{"formula": "CrRu2Be intermetallic", "sg": "#225", "xc": "MACE-MPA-0 (machine-learned potential)", "volume of the conventional unit cell (16 atoms) [Å³]": 188.6, "volume per atom [Å³]": 11.79}
{"formula": "rhodium copper germanide (Rh2CuGe)", "sg": "#225", "xc": "PBEsol", "volume of the conventional unit cell (16 atoms) [Å³]": 206.7}
{"formula": "Mn2CoPd9 intermetallic", "sg": "#123", "xc": "PBEsol", "volume of the conventional unit cell [Å³]": 169.2, "number of formula units Z": 1, "volume per atom [Å³]": 14.10}
{"formula": "ZrRuNiGa intermetallic", "sg": "#216", "xc": "BEEF-vdW", "volume of the conventional unit cell [Å³]": 243.8, "number of atoms in the cell": 16}
{"formula": "InAl3P2As2", "sg": "#160", "xc": "PBE+D3", "volume of the conventional unit cell (hexagonal axes) [Å³]": 1127, "number of formula units Z": 6, "volume per atom [Å³]": 23.48}
{"formula": "hafnium manganese nitride (Hf2Mn2N)", "sg": "#65", "xc": "r2SCAN", "volume of the conventional unit cell [Å³]": 148.2, "number of atoms in the cell": 10, "volume per atom [Å³]": 14.82}
{"formula": "YInSc2Al2N6", "sg": "#5", "xc": "MACE-MPA-0 (machine-learned potential)", "volume of the conventional unit cell [Å³]": 271.8, "number of formula units Z": 2}
{"formula": "actinium rhodium ruthenium oxide (AcRhRuO6)", "sg": "#149", "xc": "r2SCAN", "volume of the conventional unit cell (Z = 1) [Å³]": 125.5, "volume per atom [Å³]": 13.95}